Simulation summary

With DFT-r2SCAN, we obtain for trigonal CaMgZnF$_{6}$ (space group P$\bar{3}$1c, trigonal) an electron–LO-phonon coupling constant α$_{e}$ of 3.92, an electron polaron binding energy of 222 meV, an electron polaron effective mass of 1.4 m₀ and a mean LO phonon frequency ω$_{LO}$ of 54 meV.
Calculations on tetragonal Bi$_{2}$O$_{2}$Se (space group I4/mmm, tetragonal) (+3% (100) biaxial strain) with DFT-HSE06 yield a calculated band gap E$_{g}$ of 0.84 eV.
With DFT-r2SCAN, we obtain for orthorhombic Nb$_{4}$GaC$_{2}$ (space group Cmcm, orthorhombic) a magnetization M of 0.00 μB/atom.
With DFT-r2SCAN, we obtain for trigonal Cs$_{3}$AcNp$_{2}$O$_{9}$ (space group P$\bar{3}$m1, trigonal) an absolute local spin moment on Np including SOC of 0.98 μB.
Calculations on K2AmP4O12 (space group I-4) with DFT-r2SCAN yield a calculated band gap E$_{g}$ of 0.68 eV.
Calculations on tetragonal FeSn$_{5}$ (space group I4/mcm, tetragonal) with DFT-PBEsol yield a transverse sound velocity v$_{t}$ of the polycrystalline aggregate of 1.452 km/s and a θ$_{D}$ from elastic constants of 171.4 K.
Calculations on K$_{2}$PtS$_{2}$(001)/monoclinic BiVO$_{4}$(010) with r²SCAN+rVV10 with HSE06 band edges yield a hole barrier from the film into the substrate of 2.23 eV and an electron barrier from the substrate into the film of 1.49 eV.
Calculations on Hg3SiS2F6 (space group P-3m1) with r²SCAN+rVV10 yield an average Hg Bader charge of 0.78 e, an average Si Bader charge of 3.41 e, an average S Bader charge of -0.28 e and an average F Bader charge of -0.86 e.
With DFT-r2SCAN, we obtain for tetragonal Y$_{2}$Rh$_{3}$CuSi$_{4}$ (space group P$\bar{4}$m2, tetragonal) a C$_{abs}$/V of a small sphere in water (400–700 nm) of 26 μm²/μm³ and a C$_{abs}$/V of a small sphere in water (700–1350 nm) of 5.3 μm²/μm³.
With DFT-HSE06, we obtain for an antimony-on-barium antisite defect (Sb$_\text{Ba}$) in orthorhombic BaSbO(BO$_{3}$) (space group Pnma, orthorhombic) a (1+/3-) CTL above the VBM of 3.02 eV and a (1+/3-) CTL below the CBM of 1.81 eV.
With r²SCAN+rVV10, we obtain for monoclinic Ta$_{2}$PtSe$_{2}$S$_{4}$ (space group C2/m, monoclinic) an elastic stiffness constant C$_{46}$ of -3.5 GPa.
Calculations on Co10Ge3O16 (space group R-3m) (at 300 K) with r²SCAN+U yield a κ$_{L}$ along a of 9.7 W/m·K, a lattice contribution to the b-axis thermal conductivity of 9.7 W/m·K and a lattice thermal conductivity along the c axis of 10 W/m·K.